formula & symmetry & theory & cell volume [Å³] & number of formula units Z \\
\hline
Ga$_{4}$TaNb$_{3}$O$_{16}$ & No. 5 & HSE & 507.9 & 2 \\
Ba$_{2}$Sc$_{2}$O$_{5}$ & No. 123 & rigid-ion Morse (force field) & 143.3 & 1 \\